First-principles data

Q: What does r2SCAN meta-GGA give for W2Ni3Pt4 (space group C2/m)?
A: The shear modulus is 118 GPa, the Young's modulus is 311 GPa, the Poisson ratio is 0.32, the density is 17.8 g/cm³, the hydrostatic bulk modulus is 285 GPa and the universal anisotropy index is 0.74.

Q: What does r2SCAN shifted to the HSE06 gap give for Ba8Cr3N8 (space group C2/m)?
A: The refractive index at long wavelengths is 3.63, the electronic permittivity is 13.2, the refractive index at 589 nm is 2.83, the birefringence at long wavelengths is 0.585, the birefringence at 589 nm is 0.385 and the onset of direct absorption at 1 per μm is 0.37 eV.

Task: estimate the r2SCAN meta-GGA result for TiMoPt2 (space group P4/nmm).
Answer: net magnetic moment 0.0 μB/atom

Q: What does r2SCAN meta-GGA give for NbV2As3 (space group Pmc21)?
A: The states at the Fermi level per eV per atom of its element (Nb 4d) is 0.24, the states at the Fermi level per eV per atom of its element (V 3d) is 0.30, the states at the Fermi level per eV per atom of its element (As 4s) is 0.003 and the states at the Fermi level per eV per atom of its element (As 4p) is 0.060.